1. CsEuN3H6 (space group C2/c, #15): HSE06 theoretical least direct gap 0.53 eV
2. NiAgI4 (space group C2, #5), +4.5% [010]/[100] shear strain: r2SCAN largest spin moment on one atom 1.383 μB
3. Re3N (space group P-6m2, #187): r2SCAN+rVV10 formation energy -0.14 eV per atom
4. Mo2YLaN6 (space group Pm, #6): LDA formation energy -1.21 eV per atom
5. type-I clathrate Sn (space group Pm-3n, #223), 119Sn Mössbauer spectrum: r2SCAN mean isomer shift against CaSnO3 or SnO2 1.99 mm/s
6. Cs3B6H12Se4Br(11-20) slab (space group P63mc, #186), terminated by 2 H over Cs, from the bulk band edges: HSE06 surface ionization energy 5.88 eV
7. Cu2Pt8Sb (space group C2/m, #12): r2SCAN formation energy -0.12 eV per atom
8. InY6As2Se3 (space group C2/m, #12): r2SCAN+rVV10 quadrupole coupling size (As) 14.4 MHz, highest NQR line (As) 7.26 MHz
9. chalcopyrite CuAlTe2 (001)/tetragonal Sr4P2O (110): r2SCAN+rVV10 work of separation 0.526 J/m², shortest distance across 2.78 Å, interface dipole 2.64 eV
10. Ga9Mg2Y (space group P4/mmm, #123): r2SCAN width of hyperbolic range 0.00 eV, mean interband ε2 from 800 to 2500 nm 81
11. Lu6Mn23 (space group Fm-3m): r2SCAN volume 17.0 Å³ per atom
12. Na3SrB2O6 (space group P-3m1, #164): r2SCAN mean Bader charge (Na) 0.89 e, mean Bader charge (Sr) 1.65 e, mean Bader charge (B) 2.40 e, mean Bader charge (O) -1.52 e